Simulation summary

Calculations on ordered Mg₀.₂₅Hg₀.₂₅Zn₀.₅Te₀.₅Se₀.₅ (C2, monoclinic) with hybrid DFT (HSE06) yield a longitudinal sound speed in the polycrystalline material of 3.646 km/s, a transverse wave speed c_T in a polycrystalline solid of 1.883 km/s and a Debye temperature (elastic) of 205.7 K.
With DFT-LDA, we obtain for L12 Pd3Sn (Pm-3m) a longitudinal sound speed in the polycrystalline material of 4.916 km/s, a transverse wave speed c_T in a polycrystalline solid of 2.423 km/s and a Debye temperature (elastic) of 326.4 K.